In7NP3As3 in R3m, No. 160 by HISS => cell volume (hexagonal axes) 1039 Å³, number of formula units Z 3
TiNbSi4 in F222, No. 22 by DFT-PBEsol => unit cell volume 338.2 Å³, number of formula units Z 4, volume per atom 14.09 Å³
Zr2Cu2GaAl in P-6m2, No. 187 by DFT-r2SCAN => cell volume 99.85 Å³, number of formula units Z 1
CsNaCl2 in P4/nmm, No. 129 by DFT-r2SCAN => unit-cell volume 262.7 Å³, number of formula units Z 2
SrRhPb in Pnma, No. 62 by DFT-r2SCAN => cell volume 298.6 Å³, number of formula units Z 4
FeCo2Ni5 in P2/m, No. 10 by DFT-r2SCAN => conventional cell volume 85.96 Å³, number of formula units Z 1
BeSnSb2 in I-42d, No. 122 by vdW-DF-cx => unit cell volume 445.0 Å³, number of formula units Z 4
CaReBr6 in R-3 by r²SCAN+rVV10 => volume of the unit cell (hexagonal axes, Z = 3) 697.0 Å³
YHBrI in R3m, No. 160 by r²SCAN+D3(BJ) => unit-cell volume (hexagonal axes) 292.4 Å³, number of formula units Z 3
IrGe in P63/mmc, No. 194 by DFT-HSE06 => unit-cell volume 64.06 Å³, number of atoms in the cell 4
Cs2KRbAu4Se4 in Imm2, No. 44 by MACE-MPA-0 (machine-learned potential) (remark: doubtful: it relaxed to a cell whose proportions differ from the given one's by over 8%) => conventional cell volume (24 atoms) 909.7 Å³, volume per atom 37.91 Å³
ZrMoCN in R3m, No. 160 by AM05 => cell volume (hexagonal axes) 132.0 Å³, number of atoms in the cell 12, volume per atom 11.00 Å³
PbSrHf2O6 in Fm-3m, No. 225 by DFT-PBEsol => unit cell volume (40 atoms) 554.5 Å³
PdNi2 in Immm, No. 71 by MEAM (force field) => volume of the conventional unit cell 74.54 Å³, number of atoms in the cell 6
Pd2RhSn in P4/mmm, No. 123 by DFT-r2SCAN => unit cell volume (4 atoms) 62.80 Å³, volume per atom 15.70 Å³
GaAlAsSb in R3m by PET-OMAD-S (machine-learned potential) => cell volume (hexagonal axes) 311.2 Å³, number of atoms in the cell 12
CsNdZnTe3 in Cmcm, No. 63 by DFT-r2SCAN => volume of the conventional unit cell (Z = 4) 925.7 Å³
Li4Sb3Br3 in Cm by DFT-PBEsol => unit cell volume (20 atoms) 556.5 Å³, volume per atom 27.83 Å³
SnSSe in P2/m, No. 10 by MACE-MPA-0+D3(BJ) (machine-learned potential) => cell volume V 143.0 Å³, number of atoms in the cell 6
CaNiAl6 in P4/mmm by DFT-r2SCAN => volume of the conventional unit cell (Z = 1) 146.4 Å³
ditungsten boride (W2B) in I4/mcm, No. 140 by DFT-PBEsol => unit cell volume (12 atoms) 145.6 Å³
Nb2AlC MAX phase in P63/mmc, No. 194 by DFT-r2SCAN => volume of the conventional unit cell 116.4 Å³, number of atoms in the cell 8
Sn2GePb5 in Pm, No. 6 by PET-OMat-S (machine-learned potential) => unit cell volume 313.6 Å³, number of formula units Z 1
LuTiNbAl in Pmm2 by DFT-PBE => cell volume V 78.89 Å³, number of formula units Z 1, volume per atom 19.72 Å³
NaLi3O2 in Pn-3m, No. 224 by rev-vdW-DF2 => unit cell volume 120.5 Å³, number of formula units Z 2
HfTi2Ga3 in P-3m1, No. 164 by r²SCAN+D3(BJ) => unit cell volume (Z = 1) 98.14 Å³, volume per atom 16.36 Å³
La2InNiB2N2 in P-4m2, No. 115 by DFT-PBEsol => unit-cell volume (Z = 1) 113.6 Å³, volume per atom 14.20 Å³
YSc3O6 in R-3 by DFT-PBEsol => unit cell volume (hexagonal axes) 388.7 Å³, number of atoms in the cell 30, volume per atom 12.96 Å³
YCuO3 in P63/mmc by DFT-r2SCAN => unit cell volume (Z = 2) 122.1 Å³
Li2PdTl in I4/mmm, No. 139 by DFT-r2SCAN => unit cell volume (Z = 2) 130.0 Å³, volume per atom 16.25 Å³
open-framework silicon (Si24) in Cmcm, No. 63 by SCC-DFTB (tight binding) => unit-cell volume (24 atoms) 527.7 Å³, volume per atom 21.99 Å³
ZrSi5N8 in F-43m, No. 216 by DFT-HSE06 => unit cell volume (Z = 4) 509.4 Å³, volume per atom 9.097 Å³